orthorhombic K1 Lu1 Se3 Zn1 (Cmcm) was studied in r2SCAN+U ΔSCF, scaled to measurement, where its est. first 4f-to-5d transition energy of Ce(III) in absorption equals 2.77 eV.